Simulation summary

Y3AgAl3 (C2/m) / r2SCAN (remark: metallic, and in good metals electrons carry most of the heat) / Pugh ratio (K/G) 1.76 / speed of longitudinal sound waves 5.25 km/s / shear wave velocity 2.98 km/s / mean sound velocity vm 3.32 km/s / Debye temp. 343 K / minimum lattice thermal conductivity 0.75 W/(m K)